Computed values

Within DFT-HSE06, FeSi-type PtAl (uniaxial strain ∥ [111]: +3.6%) is found to have a lowest zone-centre optic mode frequency (negative when imaginary) of 89.95 1/cm.
Within r²SCAN+D3(BJ), dry ice (carbon dioxide) (at 6 GPa) is found to have a lowest zone-centre optic mode frequency (negative when imaginary) of 118.5 1/cm.
Within DFT-HSE06, ordered Cd₀.₂₅Zn₀.₇₅Te (space group P4̄3m) is found to have a lowest zone-centre optic mode frequency (negative when imaginary) of 47.45 1/cm.
Within DFT-PBEsol, Ca₂AgZn₃ (space group R3̄m) is found to have a lowest zone-centre optic mode frequency (negative when imaginary) of 95.33 1/cm, a phonon-limited in-plane resistivity ρab at 300 K of 13.05 μΩ-cm, a c-axis electron-phonon resistivity at 300 K of 15.61 μΩ-cm, a dimensionless electron–phonon coupling λel-ph of 0.369 and a mean free path le of conduction electrons at 300 K of 9.164 nm.
Within DFT-r2SCAN, CuHg₂InTeS₃ (space group P1) is found to have a lowest zone-centre optic mode frequency (negative when imaginary) of 28.77 1/cm.
Pb2ScNbO6 (space group C2/m) was studied in MACE-MPA-0 (machine-learned potential), where its lowest zone-centre optic mode frequency (negative when imaginary) equals -54.99 1/cm.
Within PET-MAD-S 1.6 (machine-learned potential), LaTeF (space group P6₃/mmc) is found to have a lowest zone-centre optic mode frequency (negative when imaginary) of 69.76 1/cm, a mean κ_lat (T = 300 K) of 4.536 W/mK, a lattice contribution to the thermal conductivity normal to the c axis at 300 K of 4.562 W/mK, a c-axis component of the lattice thermal conductivity tensor at 300 K of 4.485 W/mK and an isotopically pure lattice thermal conductivity κ_pure at 300 K, averaged over x, y and z of 4.626 W/mK.
Nb₂V₃Fe (space group R3̄m) (ε_biax = -3% in the (0001) plane) was studied in DFT-HSE06, where its lowest zone-centre optic mode frequency (negative when imaginary) equals 152.4 1/cm.
AgPSe (space group Pnma) was studied in DFT-PBEsol, where its lowest zone-centre optic mode frequency (negative when imaginary) equals -64.02 1/cm.
K2ZrBr5I (space group I4mm) was studied in PET-MAD-S 1.6 (machine-learned potential), where its lowest zone-centre optic mode frequency (negative when imaginary) equals -32.93 1/cm.
VRu₂Si (space group P4/mmm) was studied in PET-MAD-S 1.6 (machine-learned potential), where its lowest zone-centre optic mode frequency (negative when imaginary) equals 125.2 1/cm.
Within PET-OMAD-S (machine-learned potential), VNbMo₆ (space group Amm2) is found to have a lowest zone-centre optic mode frequency (negative when imaginary) of 171.2 1/cm.
Within PET-MAD-S 1.6 (machine-learned potential), VTa₂W₃ (space group P4/mmm) is found to have a lowest zone-centre optic mode frequency (negative when imaginary) of 69.66 1/cm.
Pt₂MgGa (space group P4/mmm) was studied in DFT-HSE06, where its lowest zone-centre optic mode frequency (negative when imaginary) equals 64.92 1/cm.
Within HSE12s, W3MoRu2 (space group P4/mmm) is found to have a lowest zone-centre optic mode frequency (negative when imaginary) of -102.0 1/cm.
Within DFT-PBEsol, B₃PAsSb (space group Cm) is found to have a lowest zone-centre optic mode frequency (negative when imaginary) of 145.9 1/cm.
Within DFT-PBEsol, TaNi₂Si₃ (space group P4̄m2) is found to have a lowest zone-centre optic mode frequency (negative when imaginary) of 144.8 1/cm.
Within DFT-HSE06, ordered In₀.₇₅Al₀.₂₅P (space group I4̄2m) is found to have a lowest zone-centre optic mode frequency (negative when imaginary) of 79.74 1/cm.
hafnium monosulfide (space group I4₁md) (ε_biax = -1% in the (001) plane) was studied in BEEF-vdW, where its lowest zone-centre optic mode frequency (negative when imaginary) equals 122.9 1/cm.
Within MACE-MPA-0 (machine-learned potential), KCd2InSe4 (space group I-42m) (+1% biaxial strain in the (001) plane) (remark: doubtful: it relaxed to a cell whose proportions differ from the given one's by over 8%) is found to have a lowest zone-centre optic mode frequency (negative when imaginary) of 36.90 1/cm.
Within DFT-r2SCAN, wolframite-type scandium niobate (space group P2/c) (uniaxial strain ∥ [001]: +1%) is found to have a lowest zone-centre optic mode frequency (negative when imaginary) of 137.9 1/cm, an average ε∞ of 4.990 and a zero-frequency electronic refractive index (directional average) of 2.234.
Y₆CSe₅ (space group C2/m) was studied in DFT-PBEsol, where its lowest zone-centre optic mode frequency (negative when imaginary) equals 84.92 1/cm.
Ca2AgBiS4 (space group P2/m) was studied in PET-MAD-S 1.6 (machine-learned potential), where its lowest zone-centre optic mode frequency (negative when imaginary) equals 20.90 1/cm.
WCo (space group Pmma) (ε_biax = -0.75% in the (001) plane) was studied in PET-MAD-S 1.6 (machine-learned potential), where its lowest zone-centre optic mode frequency (negative when imaginary) equals 37.60 1/cm.